Computed values

When OsRuCa₂O₆ in No. 11 is calculated with r2SCAN meta-GGA, the E_above_hull is 23 meV/atom, the cohesive energy of the solid is 5.60 eV per atom, the total DOS at the Fermi energy is 0.11 per eV per atom, the unrenormalized Sommerfeld coefficient γ_0 is 2.7 mJ/(mol K²), the ρ is 6.77 g/cm³ and the ΔE_f with SOC is -2.043 eV per atom.

We ran r2SCAN meta-GGA on Ti₆GeN in No. 166 and found that its E_above_hull is 84 meV/atom, its cohesive energy of the solid is 5.31 eV per atom, its total DOS at the Fermi energy is 0.44 per eV per atom, its unrenormalized Sommerfeld coefficient γ_0 is 8.32 mJ/(mol K²) and its ρ is 5.10 g/cm³.

We ran r2SCAN meta-GGA on Zr3GaO in Cmcm and found that its E_above_hull is 0.0 meV/atom, its cohesive energy of the solid is 6.05 eV per atom, its total DOS at the Fermi energy is 0.47 per eV per atom, its unrenormalized Sommerfeld coefficient γ_0 is 5.60 mJ/(mol K²) and its ρ is 7.04 g/cm³.

When Pu₂NaCs₃Br₉ in No. 164 is calculated with r2SCAN+rVV10, the E_above_hull is 0.0 meV/atom, the cohesive energy of the solid is 3.60 eV per atom, the total DOS at the Fermi energy is 0.41 per eV per atom, the unrenormalized Sommerfeld coefficient γ_0 is 14.4 mJ/(mol K²), the ρ is 4.76 g/cm³ and the ΔE_f with SOC is -1.951 eV per atom.

We ran r2SCAN meta-GGA on Al₅PtY₃ in No. 189 and found that its E_above_hull is 0.0 meV/atom, its cohesive energy of the solid is 4.80 eV per atom, its total DOS at the Fermi energy is 0.27 per eV per atom, its unrenormalized Sommerfeld coefficient γ_0 is 5.67 mJ/(mol K²), its ρ is 5.35 g/cm³ and its ΔE_f with SOC is -0.802 eV per atom.

We ran r2SCAN meta-GGA on GaZn₆Ca₂ in No. 164 and found that its E_above_hull is 63 meV/atom, its cohesive energy of the solid is 2.04 eV per atom, its total DOS at the Fermi energy is 0.34 per eV per atom, its unrenormalized Sommerfeld coefficient γ_0 is 7.20 mJ/(mol K²) and its ρ is 5.47 g/cm³.

When ZnCu₂Y₆ in No. 71 is calculated with r2SCAN meta-GGA, the E_above_hull is 26 meV/atom, the cohesive energy of the solid is 3.95 eV per atom, the total DOS at the Fermi energy is 0.82 per eV per atom, the unrenormalized Sommerfeld coefficient γ_0 is 17.46 mJ/(mol K²) and the ρ is 5.21 g/cm³.

We ran r2SCAN meta-GGA on Al₂CuNi₃ in No. 65 and found that its E_above_hull is 62 meV/atom, its cohesive energy of the solid is 4.60 eV per atom, its total DOS at the Fermi energy is 0.41 per eV per atom, its unrenormalized Sommerfeld coefficient γ_0 is 5.76 mJ/(mol K²) and its ρ is 7.09 g/cm³.

When CuNi₃Sr₂As₄ in No. 115 is calculated with r2SCAN meta-GGA, the E_above_hull is 15 meV/atom, the cohesive energy of the solid is 3.98 eV per atom, the total DOS at the Fermi energy is 0.44 per eV per atom, the unrenormalized Sommerfeld coefficient γ_0 is 10.4 mJ/(mol K²) and the ρ is 6.79 g/cm³.

When Sc10Ge3Te3 in P-62m is calculated with r2SCAN meta-GGA, the E_above_hull is 56 meV/atom, the cohesive energy of the solid is 4.59 eV per atom, the total DOS at the Fermi energy is 0.53 per eV per atom, the unrenormalized Sommerfeld coefficient γ_0 is 19.8 mJ/(mol K²), the ρ is 5.11 g/cm³ and the ΔE_f with SOC is -0.918 eV per atom.

We ran r2SCAN+rVV10 on PdCu₂SiTe₄ in No. 121 and found that its E_above_hull is 111 meV/atom, its cohesive energy of the solid is 3.54 eV per atom, its total DOS at the Fermi energy is 0.53 per eV per atom, its unrenormalized Sommerfeld coefficient γ_0 is 10.00 mJ/(mol K²), its ρ is 6.22 g/cm³ and its ΔE_f with SOC is -0.093 eV per atom.

When PaCe₂Rb₃Te₆ in No. 12 is calculated with r2SCAN+rVV10, the E_above_hull is 11 meV/atom, the cohesive energy of the solid is 4.24 eV per atom, the total DOS at the Fermi energy is 0.66 per eV per atom, the unrenormalized Sommerfeld coefficient γ_0 is 18.7 mJ/(mol K²), the ρ is 5.39 g/cm³ and the ΔE_f with SOC is -1.473 eV per atom.

When PdRhLaP₂ in No. 129 is calculated with r2SCAN meta-GGA, the E_above_hull is 102 meV/atom, the cohesive energy of the solid is 5.15 eV per atom, the total DOS at the Fermi energy is 0.29 per eV per atom, the unrenormalized Sommerfeld coefficient γ_0 is 3.40 mJ/(mol K²) and the ρ is 7.78 g/cm³.

When In₂VTi₃ in No. 65 is calculated with r2SCAN meta-GGA, the E_above_hull is 50 meV/atom, the cohesive energy of the solid is 4.09 eV per atom, the total DOS at the Fermi energy is 0.49 per eV per atom, the unrenormalized Sommerfeld coefficient γ_0 is 6.96 mJ/(mol K²) and the ρ is 6.46 g/cm³.

We ran r2SCAN+rVV10 on USn4Se7 in Cm and found that its E_above_hull is 48 meV/atom, its cohesive energy of the solid is 3.91 eV per atom, its total DOS at the Fermi energy is 0.31 per eV per atom, its unrenormalized Sommerfeld coefficient γ_0 is 8.9 mJ/(mol K²), its ρ is 6.12 g/cm³ and its ΔE_f with SOC is -0.678 eV per atom.

When CaSc4Au5 in P4/mmm is calculated with r2SCAN meta-GGA, the E_above_hull is 8 meV/atom, the cohesive energy of the solid is 4.38 eV per atom, the total DOS at the Fermi energy is 0.56 per eV per atom, the unrenormalized Sommerfeld coefficient γ_0 is 13.2 mJ/(mol K²), the ρ is 9.94 g/cm³ and the ΔE_f with SOC is -0.882 eV per atom.

We ran r2SCAN meta-GGA on Co₂CaSi₂N in No. 139 and found that its E_above_hull is 61 meV/atom, its cohesive energy of the solid is 5.01 eV per atom, its total DOS at the Fermi energy is 0.50 per eV per atom, its unrenormalized Sommerfeld coefficient γ_0 is 7.08 mJ/(mol K²) and its ρ is 4.67 g/cm³.

When ZnGa8 in I4/mmm is calculated with r2SCAN meta-GGA, the E_above_hull is 134 meV/atom, the cohesive energy of the solid is 2.55 eV per atom, the total DOS at the Fermi energy is 0.34 per eV per atom, the unrenormalized Sommerfeld coefficient γ_0 is 7.29 mJ/(mol K²) and the ρ is 6.60 g/cm³.

We ran r2SCAN meta-GGA on V4WRu5 in P4/mmm and found that its E_above_hull is 68 meV/atom, its cohesive energy of the solid is 6.03 eV per atom, its total DOS at the Fermi energy is 0.99 per eV per atom, its unrenormalized Sommerfeld coefficient γ_0 is 23.4 mJ/(mol K²), its ρ is 10.84 g/cm³ and its ΔE_f with SOC is -0.211 eV per atom.

When PaMgRa₂O₆ in No. 225 is calculated with r2SCAN meta-GGA, the E_above_hull is 35 meV/atom, the cohesive energy of the solid is 5.91 eV per atom, the total DOS at the Fermi energy is 0.70 per eV per atom, the unrenormalized Sommerfeld coefficient γ_0 is 16.6 mJ/(mol K²), the ρ is 8.50 g/cm³ and the ΔE_f with SOC is -3.138 eV per atom.

When Co₂MnMgC in No. 123 is calculated with r2SCAN meta-GGA, the E_above_hull is 115 meV/atom, the cohesive energy of the solid is 4.38 eV per atom, the total DOS at the Fermi energy is 0.40 per eV per atom, the unrenormalized Sommerfeld coefficient γ_0 is 4.75 mJ/(mol K²) and the ρ is 5.95 g/cm³.

When Mn4BiSb3 in Pmm2 is calculated with r2SCAN meta-GGA, the E_above_hull is 3 meV/atom, the cohesive energy of the solid is 3.04 eV per atom, the total DOS at the Fermi energy is 0.40 per eV per atom, the unrenormalized Sommerfeld coefficient γ_0 is 7.60 mJ/(mol K²), the ρ is 7.39 g/cm³ and the ΔE_f with SOC is -0.176 eV per atom.

When IrSc₆Ge₂ in No. 189 is calculated with r2SCAN meta-GGA, the E_above_hull is 53 meV/atom, the cohesive energy of the solid is 5.14 eV per atom, the total DOS at the Fermi energy is 0.66 per eV per atom, the unrenormalized Sommerfeld coefficient γ_0 is 14.04 mJ/(mol K²), the ρ is 5.46 g/cm³ and the ΔE_f with SOC is -0.800 eV per atom.

When Pd12Cu6Bi in R-3 is calculated with r2SCAN meta-GGA, the E_above_hull is 42 meV/atom, the cohesive energy of the solid is 4.04 eV per atom, the total DOS at the Fermi energy is 0.62 per eV per atom, the unrenormalized Sommerfeld coefficient γ_0 is 27.9 mJ/(mol K²), the ρ is 11.32 g/cm³ and the ΔE_f with SOC is -0.086 eV per atom.

When TiBiS₃ in No. 62 is calculated with r2SCAN+rVV10, the E_above_hull is 36 meV/atom, the cohesive energy of the solid is 4.36 eV per atom, the total DOS at the Fermi energy is 0.21 per eV per atom, the unrenormalized Sommerfeld coefficient γ_0 is 2.45 mJ/(mol K²), the ρ is 5.49 g/cm³ and the ΔE_f with SOC is -0.974 eV per atom.

We ran r2SCAN meta-GGA on ZrVIr in Amm2 and found that its E_above_hull is 77 meV/atom, its cohesive energy of the solid is 6.50 eV per atom, its total DOS at the Fermi energy is 0.59 per eV per atom, its unrenormalized Sommerfeld coefficient γ_0 is 4.20 mJ/(mol K²), its ρ is 11.18 g/cm³ and its ΔE_f with SOC is -0.679 eV per atom.

We ran r2SCAN meta-GGA on YMg4Ni in Pmma and found that its E_above_hull is 18 meV/atom, its cohesive energy of the solid is 2.73 eV per atom, its total DOS at the Fermi energy is 0.50 per eV per atom, its unrenormalized Sommerfeld coefficient γ_0 is 7.08 mJ/(mol K²) and its ρ is 3.16 g/cm³.

We ran r2SCAN+rVV10 on SnY₄Sb₂ in No. 122 and found that its E_above_hull is 45 meV/atom, its cohesive energy of the solid is 4.89 eV per atom, its total DOS at the Fermi energy is 0.48 per eV per atom, its unrenormalized Sommerfeld coefficient γ_0 is 7.91 mJ/(mol K²), its ρ is 6.10 g/cm³ and its ΔE_f with SOC is -1.113 eV per atom.

We ran r2SCAN meta-GGA on ordered PtGe₀.₇₅Si₀.₂₅ in No. 6 and found that its E_above_hull is 22 meV/atom, its cohesive energy of the solid is 5.40 eV per atom, its total DOS at the Fermi energy is 0.23 per eV per atom, its unrenormalized Sommerfeld coefficient γ_0 is 1.08 mJ/(mol K²), its ρ is 13.24 g/cm³ and its ΔE_f with SOC is -0.491 eV per atom.

We ran r2SCAN meta-GGA on Ti2RuGe2 in P4/mbm and found that its E_above_hull is 83 meV/atom, its cohesive energy of the solid is 5.31 eV per atom, its total DOS at the Fermi energy is 0.45 per eV per atom, its unrenormalized Sommerfeld coefficient γ_0 is 5.30 mJ/(mol K²) and its ρ is 7.38 g/cm³.

When GaMg₄Sc₅ in No. 123 is calculated with r2SCAN meta-GGA, the E_above_hull is 22 meV/atom, the cohesive energy of the solid is 3.15 eV per atom, the total DOS at the Fermi energy is 0.80 per eV per atom, the unrenormalized Sommerfeld coefficient γ_0 is 18.9 mJ/(mol K²) and the ρ is 2.93 g/cm³.

We ran r2SCAN meta-GGA on RhFe₄W in No. 216 and found that its E_above_hull is 179 meV/atom, its cohesive energy of the solid is 5.28 eV per atom, its total DOS at the Fermi energy is 0.61 per eV per atom, its unrenormalized Sommerfeld coefficient γ_0 is 8.64 mJ/(mol K²), its ρ is 11.31 g/cm³ and its ΔE_f with SOC is 0.074 eV per atom.